DFT results

We ran r2SCAN with spin–orbit coupling on TiCrRuAl (F4̄3m) and found that its orbital moment per Ti atom (M ∥ a) is -0.009 Bohr magnetons and its orbital moment per Al atom (M ∥ a) is 0.002 Bohr magnetons. When FePd₅As (P4/mmm) is calculated with r2SCAN with spin–orbit coupling, the orbital moment per Fe atom (M ∥ a) is 0.050 Bohr magnetons. When AuCrO2 (R-3m) is calculated with r2SCAN with spin–orbit coupling, the orbital moment per Cr atom (M ∥ c) is -0.019 Bohr magnetons and the orbital moment per Cr atom (M ∥ a) is -0.024 Bohr magnetons. When CrMnCoSi (F-43m) is calculated with r2SCAN with spin–orbit coupling, the orbital moment per Mn atom (M ∥ a) is 0.007 Bohr magnetons and the orbital moment per Co atom (M ∥ a) is 0.030 Bohr magnetons. When TiFeCo₂ (P4/mmm) is calculated with r2SCAN with spin–orbit coupling, the orbital moment per Co atom (M ∥ c) is 0.049 Bohr magnetons and the orbital moment per Co atom (M ∥ a) is 0.048 Bohr magnetons. When YCoAg (Cmcm) is calculated with r2SCAN with spin–orbit coupling, the orbital moment per Co atom (M ∥ c) is 0.061 Bohr magnetons. We ran r2SCAN with spin–orbit coupling on Sc₃Co₈Sn (P3m1) and found that its Sn orbital moment for magnetization along [0.13 −0.13 1] is -0.003 Bohr magnetons and its orbital magnetic moment of tin with spins along [110] is -0.003 Bohr magnetons. We ran r2SCAN with spin–orbit coupling on MnCrO3 (P-1) and found that its Mn orbital moment for magnetization along [−0.82 1 −0.48] is -0.020 Bohr magnetons and its Cr orbital moment for magnetization along [−0.82 1 −0.48] is -0.024 Bohr magnetons. When Fe₂Co (P3̄m1) is calculated with r2SCAN with spin–orbit coupling, the orbital moment per Co atom (M ∥ c) is 0.063 Bohr magnetons and the orbital moment per Co atom (M ∥ a) is 0.063 Bohr magnetons. When Fe₆Ga₂C (P4/mmm) is calculated with r2SCAN with spin–orbit coupling, the orbital moment per C atom (M ∥ a) is -0.001 Bohr magnetons. When Ag₂Mn₂AlS₆ (C2/m) is calculated with r2SCAN with spin–orbit coupling, the orbital magnetic moment of silver with spins along the b axis is 0.012 Bohr magnetons. When MnCoGe (P6̄2m) is calculated with r2SCAN with spin–orbit coupling, the orbital moment per Co atom (M ∥ c) is 0.038 Bohr magnetons and the orbital moment per Co atom (M ∥ a) is 0.047 Bohr magnetons. When VNi₁₄Ga (P4/mmm) is calculated with r2SCAN with spin–orbit coupling, the orbital moment per V atom (M ∥ c) is -0.014 Bohr magnetons and the orbital moment per V atom (M ∥ a) is -0.007 Bohr magnetons. When Cr2RhN (P-6m2) is calculated with r2SCAN with spin–orbit coupling, the orbital moment per Cr atom (M ∥ a) is -0.011 Bohr magnetons. When VAuGa (P4/nmm) is calculated with r2SCAN with spin–orbit coupling, the orbital moment per V atom (M ∥ c) is -0.013 Bohr magnetons and the orbital moment per V atom (M ∥ a) is -0.025 Bohr magnetons. We ran r2SCAN with spin–orbit coupling on CaPtIrO6 (P-31c) and found that its orbital magnetic moment of platinum with spins along [1 1̄ 0] is 0.052 Bohr magnetons and its orbital magnetic moment of iridium with spins along [1 1̄ 0] is 0.050 Bohr magnetons. We ran r2SCAN with spin–orbit coupling on ScZr₂Co (P4mm) and found that its orbital moment per Sc atom (M ∥ c) is -0.003 Bohr magnetons, its orbital moment per Co atom (M ∥ c) is 0.047 Bohr magnetons and its orbital moment per Co atom (M ∥ a) is 0.050 Bohr magnetons. We ran r2SCAN with spin–orbit coupling on Hf₃Zr₃MnTe₂ (P6̄2m) and found that its orbital moment per Zr atom (M ∥ a) is -0.001 Bohr magnetons. When Mg₂CoRh₅B₂ (P4/mbm) is calculated with r2SCAN with spin–orbit coupling, the orbital moment per Co atom (M ∥ c) is 0.075 Bohr magnetons and the orbital moment per Co atom (M ∥ a) is 0.070 Bohr magnetons. We ran r2SCAN with spin–orbit coupling on Rh₂NiGa (Fm3̄m) and found that its orbital moment per Rh atom (M ∥ a) is 0.024 Bohr magnetons and its orbital moment per Ni atom (M ∥ a) is 0.072 Bohr magnetons. When WMnRu₂ (Fm3̄m) is calculated with r2SCAN with spin–orbit coupling, the orbital moment per Mn atom (M ∥ a) is 0.017 Bohr magnetons and the orbital moment per Ru atom (M ∥ a) is 0.011 Bohr magnetons. When ScCoIn₂ (Cmcm) is calculated with r2SCAN with spin–orbit coupling, the orbital moment per Co atom (M ∥ a) is 0.061 Bohr magnetons. When NbCrIr₂ (P4/mmm) is calculated with r2SCAN with spin–orbit coupling, the orbital magnetic moment of chromium with spins along the b axis is 0.042 Bohr magnetons. We ran r2SCAN with spin–orbit coupling on Fe5Co (P-3m1) and found that its orbital moment per Co atom (M ∥ c) is 0.066 Bohr magnetons and its orbital moment per Co atom (M ∥ a) is 0.066 Bohr magnetons.